Computed values

Formula  Space group  Case  Theory  Result
O$_{5}$Sc$_{2}$Si  I4$_{1}$/amd, No. 141  T = 300 K  r²SCAN  κ-weighted median phonon group velocity for transport along the most conductive direction 3.5 km/s; median lifetime of phonons carrying heat along the best-conducting direction 3.9 ps
Ag$_{3}$Ge$_{3}$P$_{6}$Sn$_{2}$  I$\bar{4}$3m, No. 217  T = 300 K  r²SCAN  median phonon group velocity (heat-carrying modes) 1.9 km/s
KLaS2  R-3m  at 600 K  r2SCAN+rVV10  median group velocity v$_{g}$ of the heat carriers in the most thermally resistive direction 1.6 km/s; τ$_{median}$ of heat carriers along the axis of smallest κ 11 ps
Ag$_{2}$O$_{6}$TeTi  R3, No. 146  T = 300 K  r²SCAN  median group velocity v$_{g}$ of the heat carriers in the most thermally resistive direction 2.4 km/s; τ$_{median}$ of heat carriers along the axis of smallest κ 5.0 ps